First-principles data

Compound & Space group & Theory & Remark & Magnetic moment [μB per formula unit] \\
\hline
hexagonal CsLiTe & P-6m2 & DFT-HSE06 & - & 0.00 \\
monoclinic Ni$_2$ScTe$_3$ & P2$_1$/m & r2SCAN+rVV10 & - & 0.00 \\
tetragonal HfCrAuSi$_2$ & I-4m2 & SOGGA & another spin order may be lower & 2.22 \\
monoclinic Mn$_2$Fe$_2$Co & Cm & DFT-PBEsol & doubtful; another spin order may be lower & 1.49 \\
AuCrO2 & C2/m & DFT-HSE06 & - & 0.00 \\
olivine-type lithium lutetium silicate & - & r2SCANh & - & 0.00 \\
tetragonal LaNi$_2$Ge$_2$ & I4/mmm & r2SCAN+rVV10 & - & 0.00 \\
AgTaO3 & Pnma & DFT-r2SCAN & - & 0.00 \\
rhombohedral Tl$_2$Ba$_2$O$_3$ & R-3m & r2SCAN+rVV10 & - & 0.00 \\
Ni3Pd2Cu3 & R-3m & DFT-r2SCAN & - & 2.28 \\
trirutile nickel tantalate & - & DFT-r2SCAN & - & 0.00 \\
tetragonal rutile stannic oxide & - & r2SCAN+rVV10 & - & 0.00 \\